Sr₂ZnGe₂O₇ in P4̄2₁m, #113 by the Bethe-Salpeter equation (on r²SCAN's bands, from G0W0's gap) => calculated first bright exciton energy (based on the G0W0 gap) 5.43 eV